crystal	symmetry	case	theory	result
orthorhombic C7H8BNO2	P212121, #19	(011) slab, terminated by H (out of CH2) over 2 H (out of CH3O), CH, CH, CHO (out of CH3O), 2 H, HO, C, C, CH (out of CH2) and CHB, from the bulk band edges	hybrid DFT (HSE06)	surface ionization potential 6.55 eV
monoclinic Ag1 F5 K2 Rb2	C2/m, #12	-	r2SCAN+SOC	calculated E_gap 3.29 eV
monoclinic Ca2 Ge1 Ir2	C2/c, #15	-	DFT (r2SCAN)	modulus of rigidity (G) 42.0 GPa; Young modulus 110 GPa; Poisson's ratio ν 0.32; mass density 8.60 g/cm³; bulk modulus B 95.2 GPa; elastic anisotropy index Aᵁ 0.49
monoclinic Al7 B1 N8	Cm, #8	point defect Sn_Al, 4b lattice site, (x, y, z) = (0.34, 0.24, 0.17), growth limit where this defect forms most easily	r2SCAN with HSE06 band edges	E_form at the VBM (q = +1) -0.60 eV; E_form at the VBM (q = 0) 3.28 eV; E_form at the VBM (q = -1) 7.34 eV
hexagonal Mg2 Rh1	P-62m, #189	-	DFT (r2SCAN)	unscreened Drude ħω_p 5.32 eV; minimum unscreened plasma energy over polarizations 4.42 eV; lowest bulk plasmon energy 12.82 eV; plasmonic FOM (−Re ε/Im ε) at 633 nm 0.21; fraction of incident sunlight absorbed by an opaque specimen 39 %; luminous transmittance of a 10 nm thick film 27 %
rhombohedral scandium carbodiimide	R-3c, #167	point defect Al_Sc	r2SCAN with HSE06 band edges	photoluminescence linewidth at 300 K for recombination of a conduction-band electron with the defect in charge state +1 0.57 eV
Y0.667In5.333WO12	R-3, #148	chemically disordered alloy	hybrid DFT (HSE06)	calculated E_gap 3.80 eV
orthorhombic Co1 I1 Te1	Pmmn, #59	+2.4% axial strain in the [100] direction	hybrid DFT (HSE06)	D(E) averaged from about 0.2 eV below to about 0.2 eV above EF 0.196 states/eV per atom